DFT results

We ran r²SCAN+rVV10 on C₄H₈N₁₀O₆ [P2₁/c] and found that its average C Bader charge is 1.41 e, its average H Bader charge is 0.60 e, its average O Bader charge is -0.77 e and its average N Bader charge is -0.59 e.
Experimentally, FeNi2 (awaruite, Pm-3m) has a density of 8.1 g/cm³ (natural mineral, specific gravity, minor Co, S and SiO2). When FeNi2 [Pnma] is calculated with r²SCAN, the crystallographic density Dx is 8.72 g/cm3, the energy above the convex hull of competing phases is 20 meV/atom, the cohesive energy of the solid is 4.74 eV atom⁻¹ and the D(EF) is 0.54 per eV per atom.
When In4 Pt4 Y1 [P6₃/mmc] is calculated with r²SCAN, the formation energy from the elements is -0.82 eV atom⁻¹.
When Ba15EuNi16O32 [Pmm2] is calculated with r²SCAN+U (remark: the magnetic order is undecided), the largest site-resolved magnetic moment is 6.69 Bohr magnetons, the μ0M is 0.08 T and the min(E_non-FM) − EFM is 0.0 meV per magnetic atom.